DFT results

DFT (r2SCAN) predicts that the (001) surface plane of MgHf4N5 (space group I4/m, #87) has an adsorption energy E_ads of F at the r2SCAN level of -2.77 eV.